## W2SeTe3 (space group P-3m1), neutral W-on-Te antisite (site 1 of 3), 48-atom cell
DFT-PBEsol results
computed E_LUMO − E_HOMO: 0.000 eV

## ordered W₀.₂₅Mo₀.₇₅ (space group Fm-3m), iron dopant on a molybdenum site (FeMo) (next to 8 Mo), 1 in 24
DFT-r2SCAN results
remark: doubtful: the moment doesn't fit the electron count, so bands are partly filled on this k-mesh
computed E_LUMO − E_HOMO: 0.000 eV

## AuSnInSe₃ (space group Cmcm), bismuth dopant on a tin site (BiSn), 1 in 6
DFT-PBEsol results
computed E_LUMO − E_HOMO: 0.000 eV
computed largest spacing between adjacent energy levels near the Fermi level: 0.205 eV

## VP₂O₇ (space group C2/c), niobium dopant on a vanadium site (Nb_{V}), 1 in 4
r2SCANh results
computed E_LUMO − E_HOMO: 0.598 eV
M_tot per cell: 4 μ_B
max. atomic spin moment m_s: 0.838 μ_B

## In₃Al₂NP₄ (space group Cm), neutral indium self-interstitial (Inᵢ), 30-atom cell
DFT-PBEsol results
remark: doubtful: the moment doesn't fit the electron count, so bands are partly filled on this k-mesh
computed E_LUMO − E_HOMO: 0.000 eV

## TlSe-type In₀.₅Ga₀.₅Te (space group I4/mcm), germanium dopant on a tellurium site (GeTe), 1 in 16
DFT-PBEsol results
computed E_LUMO − E_HOMO: 0.000 eV

## I (space group P2/c), neutral H interstitial, 32-atom cell
DFT (LDA) results
computed E_LUMO − E_HOMO: 0.018 eV

## orthorhombic CaZrO3 (space group Pnma), As substituting for O (4-fold site), 1 in 24
DD-RSH-CAM results
computed E_LUMO − E_HOMO: 2.426 eV
M_tot per cell: 1 μ_B
max. atomic spin moment m_s: 0.380 μ_B

## Y₅Sc₃Sb₈ (space group R-3m), neutral scandium-on-yttrium antisite (ScY) (site 1 of 3), 32-atom cell
DFT-PBEsol results
computed E_LUMO − E_HOMO: 0.000 eV

## M-YTaO₄ (space group C2/c), carbon dopant on an oxygen site (CO) (3-fold site), 3.12% C
DFT-PBEsol results
computed E_LUMO − E_HOMO: 0.861 eV

## GaB₂P₃ (space group Cm), neutral vacant phosphorus site (VP) (site 1 of 6), 24-atom cell
r2SCAN+rVV10 results
remark: doubtful: the cell, or its vacuum, may be too small for this result
computed E_LUMO − E_HOMO: 0.042 eV

## beta-HgS, tellurium dopant on a mercury site (TeHg), 1 in 16
HISS results
computed E_LUMO − E_HOMO: 0.840 eV

## Cu₃NbS₃Se (space group R3m), cobalt dopant on a copper site (CoCu), 1 in 12
WC results
computed E_LUMO − E_HOMO: 0.470 eV

## Ga₅Al₂P₃Sb₄ (space group Cm), germanium dopant on a gallium site (GeGa) (site 3 of 5), 1 in 15
DFT-HSE06 results
computed E_LUMO − E_HOMO: 0.000 eV

## CaCu₃Sn₄O₁₂ (space group Im-3), neutral vacant copper site (VCu), 40-atom cell
DFT-HSE06 results
computed E_LUMO − E_HOMO: 1.544 eV
M_tot per cell: 3 μ_B
max. atomic spin moment m_s: 0.752 μ_B

## Ba₁₉LaAu₈Bi₄ (space group C2/m)
DFT-HSE06 results
computed E_LUMO − E_HOMO: 0.000 eV

## Fr₆Ga₈Sn (space group Cm), far pair
DFT-HSE06 results
computed E_LUMO − E_HOMO: 0.000 eV

## In₂Ga₂As₃Sb (space group Pmm2), zinc dopant on a gallium site (ZnGa) (next to 4 As), 1 in 8
WC results
computed E_LUMO − E_HOMO: 0.000 eV